Simulation summary

BaAl2Sb2O7 [R32], (0001) surface / DFT-r2SCAN / surface formation energy: 0.7 J/m^2
Mg4InAl3Cr4S16 [P2/m], (111) slab / DFT-r2SCAN / surface formation energy: 0.8 J/m^2
Li3TaSe4 [P-43m], (310) surface / r2SCAN+rVV10 (remark: perhaps lowered by a distortion) / surface formation energy: 0.3 J/m^2
Mn3FeSi4 [R3], (11-23) slab / DFT-r2SCAN / surface formation energy: 1.9 J/m^2
Sc4SbTe3 [Cmmm], (201) slab / r2SCAN+rVV10 / surface formation energy: 0.6 J/m^2
In2V2O7 [Cm], (010) slab, terminated by In over 2 O / r2SCAN+U / surface formation energy: 0.9 J/m^2
chalcopyrite GaAs0.5P0.5 [I-42d], (001) slab / r2SCAN+rVV10 / surface formation energy: 1.2 J/m^2
FeAl6 [Cmcm], (100) slab, NSP calculation / DFT-r2SCAN / surface formation energy: 1.3 J/m^2
Li3Pd2Be13 [P-6m2], (11-20) surface / DFT-r2SCAN / surface formation energy: 1.8 J/m^2
Be2PoTe [Pna21], (320) surface / r2SCAN+rVV10 / surface formation energy: 0.5 J/m^2
Mg3Ga [Pm-3m], (111) slab, film thickness 12.5 Å / DFT-PBEsol / surface formation energy: 0.6 J/m^2
Sc3VO6 [R-3], (12-32) slab / DFT-r2SCAN / surface formation energy: 1.6 J/m^2